crystal; symmetry; system; functional; result
Fm-3m HgF2(110) on F-43m HoNiSb(110); -; -; r2SCAN+rVV10; "work of separation W_sep 4.06 J m-2; shortest interfacial contact distance 2.01 Å"
Sc4CuAg; F-43m; -; r²SCAN; "principal component of the electric field gradient at the copper site 7.57 ×10²¹ V/m²; EFG asymmetry parameter η at the Cu site 0.00; magnitude of the Cu quadrupole coupling constant 40.3 MHz; maximum copper nuclear quadrupole resonance (NQR) frequency 20.1 MHz; principal component of the electric field gradient at the silver site 0.43 ×10²¹ V/m²; EFG asymmetry parameter η at the Ag site 0.00"
Cs2Te3; Cmc21; -; AMSET without the carriers' screening of phonons (r2SCAN's bands fitted to HSE06's, with spin-orbit coupling); "electron mobility at 600 K (AMSET) 22 cm²/Vs; AMSET-calculated power factor (PF) at 600 K, maximised over electron concentration 7.0 μW/(cm K²); AMSET thermopower at n = 10¹⁹ cm⁻³ and T = 600 K -340 μV K⁻¹; peak n-type ZT at 600 K with an assumed lattice thermal conductivity 0.33; AMSET electron mobility along the second-best axis at 600 K 22 cm²/Vs; electron POP scattering rate at 600 K (undoped crystal) 172.5 per ps"
Ga₄O₈Si; #12; chlorine substitutional on oxygen (Cl_O), Wyckoff position 4i (0.35, 0, 0.54); r2SCAN with HSE06 band edges; "charge-state transition level (+/0) referenced to the VBM 3.65 eV; charge-state transition level (+/0) under the CBM 0.95 eV; charge-state transition level (0/-) referenced to the VBM 4.09 eV"
BaMgSb2; P4/nmm; -; r2SCAN+rVV10; "number of electrons in occupied 5p states per Ba atom 6.0; barycentre of the filled part of the Ba 5p band referenced to the Fermi energy -13.60 eV; number of electrons in occupied 5s states per Sb atom 1.8; barycentre of the filled part of the Sb 5s band referenced to the Fermi energy -8.93 eV; number of electrons in occupied 5p states per Sb atom 4.3; barycentre of the filled part of the Sb 5p band referenced to the Fermi energy -2.13 eV"
CdIn₂P₄Sn; #111; -; HSE06; calculated electronic band gap 1.02 eV
HgLu₂S₄; #227; -; r²SCAN; mean atomic volume 24.3 Å^3/atom
CH₄N₅Cl; #9; -; r2SCAN+rVV10; "number of electrons in occupied 3p states per Cl atom 5.7; chlorine 3p band centre (filled states only, valence band top at zero) -0.35 eV"